First-principles data

According to r2SCAN, tetragonal CuFe₅N₄ (No. 123) has a unit cell volume of 99.00 Å³, a number of atoms in the cell of 10 and a volume per atom of 9.900 Å³.

At the HSE06 level, trigonal Sb₂Sc₃Te (No. 164) shows a unit cell volume of 151.4 Å³ and a number of atoms in the cell of 6.

According to MACE-MPA-0 (machine-learned potential), tetragonal As₂GaIn₄Sb₃ (No. 119) has a unit cell volume of 643.9 Å³ and a number of formula units Z of 2.

At the r2SCAN+rVV10 level, tetragonal sodium tetrachlorogallate (NaGaCl₄) (No. 121) shows a unit cell volume of 310.4 Å³ and a number of formula units Z of 2.

At the PBEsol level, rhombohedral HgLa₂NiO₆ (No. 148) shows a unit cell volume (hexagonal axes, Z = 3) of 386.0 Å³.

According to PBE, hexagonal CrSm₁₀Zn₃ (No. 194) has a unit cell volume of 789.0 Å³ and a number of formula units Z of 2.

At the PBE level, monoclinic HfS₈Sn₂Zr (No. 12) shows a unit cell volume of 581.9 Å³ and a number of formula units Z of 2.

At the r2SCAN+D3(BJ) level, Bi8Te3S9 (Pm) shows a unit cell volume of 551.6 Å³ and a number of formula units Z of 1.

According to r2SCAN+rVV10, Li2MgAs2 (C2/m) has a unit cell volume (10 atoms) of 172.7 Å³.

At the PBEsol level, triclinic HfO₁₆Zr₇ (No. 1) shows a unit cell volume of 278.8 Å³ and a number of formula units Z of 1.

At the r2SCAN level, SrPd2Sn (Pnma) shows a unit cell volume of 363.7 Å³ and a number of formula units Z of 4.

According to PET-OMAD-S (machine-learned potential), rhombohedral CdGaSbSe (No. 160) has a unit cell volume (hexagonal axes) of 339.8 Å³, a number of formula units Z of 3 and a volume per atom of 28.32 Å³.

At the PBEsol level, hexagonal C₂NNb₃ (No. 182) shows a unit cell volume (Z = 2) of 129.2 Å³.

At the PBE+U level, rhombohedral ordered ZnS₀.₂₅Se₀.₇₅ (No. 160) shows a unit cell volume (hexagonal axes, 24 atoms) of 535.5 Å³ and a volume per atom of 22.31 Å³.

At the r2SCAN level, orthorhombic MoN₃Y (No. 33) shows a unit cell volume of 243.6 Å³ and a number of formula units Z of 4.

At the LDA level, tetragonal boron antimonide (BSb) (No. 129) shows a unit cell volume of 69.73 Å³ and a number of atoms in the cell of 4.